DFT results

CuAgTi [#107] by HSE (remark: another spin order may be lower) -> magnetic moment 0.64 μB/formula unit
C15 Co2Nb by r²SCAN -> total spin moment per formula unit 3.3 μB
FePO4 [#186] by r2SCAN+U -> net moment 0.00 μB/formula unit
Ti2HfN3 [#139] by r²SCAN -> magnetic moment 0.00 μB per formula unit
NiMn2Pt2CoFe2 [#12] by GGA-PBE (remark: another spin order may be lower) -> net magnetic moment per formula unit 15.41 μB
Al4W [#8] by r²SCAN -> magnetic moment 0.00 μB per formula unit
L10 PdNi [#123] by WC -> magnetic moment 1.06 μB per formula unit
Sr2FeTaO6 [P21/c] by r2SCAN+U -> magnetic moment per formula unit 0.00 μB